Computed values

With r²SCAN shifted to the HSE06 gap, we obtain for Al2SiSe [No. 122] a calculated onset–gap separation (E_onset − E_gap) of 0.67 eV, an energy at which direct absorption first reaches 10 per micrometre of 2.81 eV, a linear absorption coefficient (direct transitions, 589 nm) of 0.050 per μm and an ideal PCE at 0.5 μm absorber thickness (direct transitions only) of 10.0 %. Calculations on La2BiH3 [No. 12] with r²SCAN shifted to the HSE06 gap yield a calculated onset–gap separation (E_onset − E_gap) of 0.24 eV, an energy at which direct absorption first reaches 10 per micrometre of 1.42 eV, a linear absorption coefficient (direct transitions, 589 nm) of 34 per μm and an ideal PCE at 0.5 μm absorber thickness (direct transitions only) of 23.6 %. With r²SCAN+U shifted to the HSE06 gap, we obtain for MnW3(PO4)6 [No. 146] a calculated onset–gap separation (E_onset − E_gap) of 0.08 eV, an energy at which direct absorption first reaches 10 per micrometre of 1.41 eV, a linear absorption coefficient (direct transitions, 589 nm) of 9.3 per μm and an ideal PCE at 0.5 μm absorber thickness (direct transitions only) of 29.5 %. With r²SCAN shifted to the HSE06 gap, we obtain for Rb3Ru2O6 [No. 146] a calculated onset–gap separation (E_onset − E_gap) of 0.00 eV, an energy at which direct absorption first reaches 10 per micrometre of 1.59 eV, a linear absorption coefficient (direct transitions, 589 nm) of 0.19 per μm and an ideal PCE at 0.5 μm absorber thickness (direct transitions only) of 24.4 %. With r²SCAN+rVV10 shifted to the HSE06 gap, we obtain for C4H16Fe3N4Se4 [C2/c] a calculated onset–gap separation (E_onset − E_gap) of 0.09 eV, an energy at which direct absorption first reaches 10 per micrometre of 2.47 eV, a linear absorption coefficient (direct transitions, 589 nm) of 0.00 per μm and an ideal PCE at 0.5 μm absorber thickness (direct transitions only) of 15.8 %. Calculations on ZnMn3O6 [No. 14] with r²SCAN+U shifted to the HSE06 gap yield a calculated onset–gap separation (E_onset − E_gap) of 0.05 eV, an energy at which direct absorption first reaches 10 per micrometre of 3.40 eV, a linear absorption coefficient (direct transitions, 589 nm) of 0.00 per μm and an ideal PCE at 0.5 μm absorber thickness (direct transitions only) of 11.1 %. Calculations on CoTeCl [No. 12] with r²SCAN+rVV10 shifted to the HSE06 gap yield a calculated onset–gap separation (E_onset − E_gap) of 0.36 eV, an energy at which direct absorption first reaches 10 per micrometre of 2.13 eV, a linear absorption coefficient (direct transitions, 589 nm) of 7.0 per μm and an ideal PCE at 0.5 μm absorber thickness (direct transitions only) of 18.4 %. With r²SCAN+rVV10 shifted to the HSE06 gap, we obtain for KLiSbBr6 [P312] a calculated onset–gap separation (E_onset − E_gap) of 0.15 eV, an energy at which direct absorption first reaches 10 per micrometre of 0.81 eV, a linear absorption coefficient (direct transitions, 589 nm) of 3.9 per μm and an ideal PCE at 0.5 μm absorber thickness (direct transitions only) of 8.3 %. With r²SCAN shifted to the HSE06 gap, we obtain for K5OsO6 [No. 12] a calculated onset–gap separation (E_onset − E_gap) of 0.03 eV, an energy at which direct absorption first reaches 10 per micrometre of 1.49 eV, a linear absorption coefficient (direct transitions, 589 nm) of 0.00 per μm and an ideal PCE at 0.5 μm absorber thickness (direct transitions only) of 16.9 %. With r²SCAN+rVV10 shifted to the HSE06 gap, we obtain for KIBr [No. 139] a calculated onset–gap separation (E_onset − E_gap) of 0.42 eV, an energy at which direct absorption first reaches 10 per micrometre of 3.08 eV, a linear absorption coefficient (direct transitions, 589 nm) of 0.00 per μm and an ideal PCE at 0.5 μm absorber thickness (direct transitions only) of 4.0 %. With r²SCAN+rVV10 shifted to the HSE06 gap, we obtain for RbErTe4 [No. 125] (remark: 4f levels left out) a calculated onset–gap separation (E_onset − E_gap) of 1.27 eV, an energy at which direct absorption first reaches 10 per micrometre of 1.96 eV, a linear absorption coefficient (direct transitions, 589 nm) of 13 per μm and an ideal PCE at 0.5 μm absorber thickness (direct transitions only) of 5.3 %. Calculations on AgTaMoO6 [No. 163] with r²SCAN shifted to the HSE06 gap yield a calculated onset–gap separation (E_onset − E_gap) of 0.23 eV, an energy at which direct absorption first reaches 10 per micrometre of 2.62 eV, a linear absorption coefficient (direct transitions, 589 nm) of 0.00 per μm and an ideal PCE at 0.5 μm absorber thickness (direct transitions only) of 14.6 %. With r²SCAN+rVV10 shifted to the HSE06 gap, we obtain for La6FeBr10 [P41] a calculated onset–gap separation (E_onset − E_gap) of 0.07 eV, an energy at which direct absorption first reaches 10 per micrometre of 1.90 eV, a linear absorption coefficient (direct transitions, 589 nm) of 11 per μm and an ideal PCE at 0.5 μm absorber thickness (direct transitions only) of 31.2 %. With r²SCAN+rVV10 shifted to the HSE06 gap, we obtain for TiAt2Br [Amm2] a calculated onset–gap separation (E_onset − E_gap) of 0.15 eV, an energy at which direct absorption first reaches 10 per micrometre of 2.46 eV, a linear absorption coefficient (direct transitions, 589 nm) of 1.9 per μm and an ideal PCE at 0.5 μm absorber thickness (direct transitions only) of 25.3 %. With r²SCAN+rVV10 shifted to the HSE06 gap, we obtain for SrCa2AsCl3 [No. 123] a calculated onset–gap separation (E_onset − E_gap) of 0.05 eV, an energy at which direct absorption first reaches 10 per micrometre of 3.02 eV, a linear absorption coefficient (direct transitions, 589 nm) of 0.00 per μm and an ideal PCE at 0.5 μm absorber thickness (direct transitions only) of 13.8 %. Calculations on C30H28S2 [No. 2] with r²SCAN+rVV10 shifted to the HSE06 gap yield a calculated onset–gap separation (E_onset − E_gap) of 0.11 eV, an energy at which direct absorption first reaches 10 per micrometre of 2.86 eV and a linear absorption coefficient (direct transitions, 589 nm) of 0.00 per μm. Calculations on KAuP2 [No. 15] with r²SCAN shifted to the HSE06 gap yield a calculated onset–gap separation (E_onset − E_gap) of 0.77 eV, an energy at which direct absorption first reaches 10 per micrometre of 2.74 eV, a linear absorption coefficient (direct transitions, 589 nm) of 3.4 per μm and an ideal PCE at 0.5 μm absorber thickness (direct transitions only) of 12.3 %. Calculations on Ni2CoV3(PO4)6 [No. 1] with r²SCAN+U shifted to the HSE06 gap yield a calculated onset–gap separation (E_onset − E_gap) of 0.03 eV, an energy at which direct absorption first reaches 10 per micrometre of 2.56 eV, a linear absorption coefficient (direct transitions, 589 nm) of 0.51 per μm and an ideal PCE at 0.5 μm absorber thickness (direct transitions only) of 18.1 %. Calculations on Na3Sc2SbTe6 [No. 12] with r²SCAN+rVV10 shifted to the HSE06 gap yield a calculated onset–gap separation (E_onset − E_gap) of 0.26 eV, an energy at which direct absorption first reaches 10 per micrometre of 2.25 eV, a linear absorption coefficient (direct transitions, 589 nm) of 0.00 per μm and an ideal PCE at 0.5 μm absorber thickness (direct transitions only) of 15.5 %. With r²SCAN shifted to the HSE06 gap, we obtain for Ag2Hg2Te3O12 [No. 14] a calculated onset–gap separation (E_onset − E_gap) of 0.20 eV, an energy at which direct absorption first reaches 10 per micrometre of 3.76 eV, a linear absorption coefficient (direct transitions, 589 nm) of 1.6 per μm and an ideal PCE at 0.5 μm absorber thickness (direct transitions only) of 23.8 %. Calculations on NaCeCuTe3 [No. 63] with r²SCAN+rVV10 shifted to the HSE06 gap yield a calculated onset–gap separation (E_onset − E_gap) of 0.28 eV, an energy at which direct absorption first reaches 10 per micrometre of 1.67 eV, a linear absorption coefficient (direct transitions, 589 nm) of 38 per μm and an ideal PCE at 0.5 μm absorber thickness (direct transitions only) of 25.2 %. Calculations on Ba2HgAsP [Cmc21] with r²SCAN+rVV10 shifted to the HSE06 gap yield a calculated onset–gap separation (E_onset − E_gap) of 0.24 eV, an energy at which direct absorption first reaches 10 per micrometre of 1.86 eV, a linear absorption coefficient (direct transitions, 589 nm) of 15 per μm and an ideal PCE at 0.5 μm absorber thickness (direct transitions only) of 20.7 %. Calculations on AcZn2VN4 [No. 121] with r²SCAN shifted to the HSE06 gap yield a calculated onset–gap separation (E_onset − E_gap) of 0.36 eV, an energy at which direct absorption first reaches 10 per micrometre of 3.10 eV, a linear absorption coefficient (direct transitions, 589 nm) of 0.00 per μm and an ideal PCE at 0.5 μm absorber thickness (direct transitions only) of 6.9 %. With r²SCAN shifted to the HSE06 gap, we obtain for KCuTiSe3 [No. 11] a calculated onset–gap separation (E_onset − E_gap) of 0.17 eV, an energy at which direct absorption first reaches 10 per micrometre of 1.69 eV, a linear absorption coefficient (direct transitions, 589 nm) of 27 per μm and an ideal PCE at 0.5 μm absorber thickness (direct transitions only) of 20.9 %. With r²SCAN+rVV10 shifted to the HSE06 gap, we obtain for 2H-CrS2 [P63/mmc] a calculated onset–gap separation (E_onset − E_gap) of 0.13 eV, an energy at which direct absorption first reaches 10 per micrometre of 1.10 eV, a linear absorption coefficient (direct transitions, 589 nm) of 15 per μm and an ideal PCE at 0.5 μm absorber thickness (direct transitions only) of 27.3 %. Calculations on Fe2Al9Si4O24 [No. 12] with r²SCAN+U shifted to the HSE06 gap yield a calculated onset–gap separation (E_onset − E_gap) of 0.01 eV, an energy at which direct absorption first reaches 10 per micrometre of 0.67 eV and a linear absorption coefficient (direct transitions, 589 nm) of 0.00 per μm. With r²SCAN+U shifted to the HSE06 gap, we obtain for Ba2VO4 [No. 14] a calculated onset–gap separation (E_onset − E_gap) of 0.03 eV, an energy at which direct absorption first reaches 10 per micrometre of 5.84 eV, a linear absorption coefficient (direct transitions, 589 nm) of 0.00 per μm and an ideal PCE at 0.5 μm absorber thickness (direct transitions only) of 4.5 %. Calculations on TlAg2ReBr8 [P2/m] with r²SCAN+rVV10 shifted to the HSE06 gap yield a calculated onset–gap separation (E_onset − E_gap) of 0.01 eV, an energy at which direct absorption first reaches 10 per micrometre of 0.65 eV, a linear absorption coefficient (direct transitions, 589 nm) of 15 per μm and an ideal PCE at 0.5 μm absorber thickness (direct transitions only) of 18.2 %. Calculations on Tl4SiS4 [No. 9] with r²SCAN+rVV10 shifted to the HSE06 gap yield a calculated onset–gap separation (E_onset − E_gap) of 0.28 eV, an energy at which direct absorption first reaches 10 per micrometre of 2.98 eV, a linear absorption coefficient (direct transitions, 589 nm) of 0.00 per μm and an ideal PCE at 0.5 μm absorber thickness (direct transitions only) of 7.6 %. Calculations on K4UPu3O12 [Immm] with r²SCAN shifted to the HSE06 gap yield a calculated onset–gap separation (E_onset − E_gap) of 0.04 eV, an energy at which direct absorption first reaches 10 per micrometre of 2.59 eV, a linear absorption coefficient (direct transitions, 589 nm) of 0.00 per μm and an ideal PCE at 0.5 μm absorber thickness (direct transitions only) of 17.5 %. Calculations on FrSb2 [C2/m] with r²SCAN+rVV10 shifted to the HSE06 gap yield a calculated onset–gap separation (E_onset − E_gap) of 0.43 eV, an energy at which direct absorption first reaches 10 per micrometre of 1.93 eV, a linear absorption coefficient (direct transitions, 589 nm) of 16 per μm and an ideal PCE at 0.5 μm absorber thickness (direct transitions only) of 20.1 %. Calculations on SrMg2Bi2 [No. 139] with r²SCAN+rVV10 shifted to the HSE06 gap yield a calculated onset–gap separation (E_onset − E_gap) of 0.39 eV, an energy at which direct absorption first reaches 10 per micrometre of 1.72 eV, a linear absorption coefficient (direct transitions, 589 nm) of 35 per μm and an ideal PCE at 0.5 μm absorber thickness (direct transitions only) of 9.6 %.